AuPd5 [No. 123] / PBEsol+DMFT / electronic specific-heat coefficient γ 28.302 mJ/(mol K²)
NiCoFeV [No. 47], lattice parameters set to VFeCoAg values / PBEsol+DMFT / electronic specific-heat coefficient γ 33.372 mJ/(mol K²)
Zn2AuTi [No. 216], (110) surface plane, film thickness 4.4 Å / PBEsol+DMFT / electronic specific-heat coefficient γ 12.648 mJ/(mol K²)
MoIr2Co [Ama2] / PBEsol+DMFT / electronic specific-heat coefficient γ 11.180 mJ/(mol K²)
Ni4SiGe [No. 74] / PBEsol+DMFT / electronic specific-heat coefficient γ 3.210 mJ/(mol K²)
Ga2Co4Y2La [No. 12], +1.5% strain applied along the [001] axis / PBEsol+DMFT / electronic specific-heat coefficient γ 38.682 mJ/(mol K²)
Al3Cu2NiSc3 [No. 189] / PBEsol+DMFT / electronic specific-heat coefficient γ 12.402 mJ/(mol K²)
Cu2Ni3Ir [No. 164] / PBEsol+DMFT / electronic specific-heat coefficient γ 40.272 mJ/(mol K²)
HfTi2N2 [Immm] / PBEsol+DMFT / electronic specific-heat coefficient γ 5.770 mJ/(mol K²)
Cu2SiSe4 [No. 121] / PBEsol+DMFT / electronic specific-heat coefficient γ 13.104 mJ/(mol K²)
NiIrGe4 [No. 123] / PBEsol+DMFT / electronic specific-heat coefficient γ 4.524 mJ/(mol K²)
WRu2Zn [Fm-3m], at 10 GPa / PBEsol+DMFT / electronic specific-heat coefficient γ 1.388 mJ/(mol K²)
Ti3InN [Pm-3m] / PBEsol+DMFT / electronic specific-heat coefficient γ 14.675 mJ/(mol K²)
Co3ZrSc2 [No. 123] / PBEsol+DMFT / electronic specific-heat coefficient γ 18.588 mJ/(mol K²)
Pd2Co3Ni2 [R3m] / PBEsol+DMFT / electronic specific-heat coefficient γ 220.57 mJ/(mol K²)
MnB2 [No. 166] / PBEsol+DMFT / electronic specific-heat coefficient γ 5.772 mJ/(mol K²) [measured: MnB2 (P6/mmm): Sommerfeld coefficient 2.799 mJ/(mol K²)]
Ni6AlZr [No. 123], lattice parameters set to ZrCoNi6 values / PBEsol+DMFT / electronic specific-heat coefficient γ 18.120 mJ/(mol K²)
V3S2Se4 [No. 164] / PBEsol+DMFT / electronic specific-heat coefficient γ 39.303 mJ/(mol K²)
CoYSi [No. 129], (100) surface plane, film thickness 3.9 Å / PBEsol+DMFT / electronic specific-heat coefficient γ 6.111 mJ/(mol K²)
Ti6N2O [No. 162] / PBEsol+DMFT / electronic specific-heat coefficient γ 22.842 mJ/(mol K²)
Co2ZrAs2 [No. 164], lattice parameters set to ZrCo2P2 values / PBEsol+DMFT / electronic specific-heat coefficient γ 14.675 mJ/(mol K²)
Al2AuNi3 [No. 191] / PBEsol+DMFT / electronic specific-heat coefficient γ 12.840 mJ/(mol K²)
GaTi2Ge3, (010)-oriented film, film thickness ~11 Å, plane indexed on the ordered lattice / PBEsol+DMFT / electronic specific-heat coefficient γ 10.794 mJ/(mol K²)
Ni2Co3Ru5 [Amm2], Amm2 order with 60% unlike pairs / PBEsol+DMFT / electronic specific-heat coefficient γ 57.00 mJ/(mol K²)